Simulation summary

| compound | space group | functional | result |
|---|---|---|---|
| LaPdHgGa2 | I-4m2 | GGA-PBEsol | unit cell volume 203.9 Å³; number of atoms in the cell 10 |
| LaAuI$_2$ | C2/m | r²SCAN+rVV10 | volume of the conventional unit cell 525.3 Å³; number of formula units Z 4; volume per atom 32.83 Å³ |
| AgGePH$_3$Br$_3$ | Pc | HSE | cell volume V (Z = 2) 471.4 Å³ |
| aluminium arsenide | - | GGA-PBE | cell volume V (Z = 4) 188.7 Å³ |
| Ba$_2$CaTi$_3$O$_9$ | P4/mmm | SevenNet-0 (machine-learned potential) | volume of the unit cell 190.2 Å³; number of formula units Z 1 |
| LuBiAl$_2$O$_6$ | P4/mmm | MACE-MPA-0 (machine-learned potential) | cell volume V 104.5 Å³; number of atoms in the cell 10 |
| red copper oxide | Pn$\bar{3}$m | BLYP | cell volume V 83.16 Å³; number of atoms in the cell 6 |
| Zr$_4$Cd | I4/mmm | r²SCAN+SOC | unit-cell volume (10 atoms) 226.4 Å³ |
| LaBiS | P4/nmm | r²SCAN | unit cell volume (6 atoms) 169.0 Å³; volume per atom 28.16 Å³ |
| Mg$_2$Zn$_2$SSe$_3$ | Pm | GGA-PBEsol | cell volume V (8 atoms) 186.9 Å³ |
| Sr$_2$AlAsO$_6$ | Fm$\bar{3}$m | PET-OMat-S (machine-learned potential) | cell volume 445.5 Å³; number of atoms in the cell 40 |
| Ag3Cu3NAs | Pmmm | GGA-PBE | unit cell volume (8 atoms) 183.9 Å³; volume per atom 22.99 Å³ |
| SrTaNO2 | Pmc21 | GGA-PBEsol | volume of the unit cell (Z = 2) 131.2 Å³ |
| SrSnS$_2$ | R$\bar{3}$m | r²SCAN | volume of the conventional unit cell (hexagonal axes) 317.9 Å³; number of atoms in the cell 12; volume per atom 26.49 Å³ |
| Ba$_3$YTc$_2$O$_9$ | P6$_3$/mmc | r²SCAN | conventional cell volume (Z = 2) 438.0 Å³; volume per atom 14.60 Å³ |
| TaNb | P2$_1$/m | HSEsol | cell volume V 70.53 Å³; number of formula units Z 2 |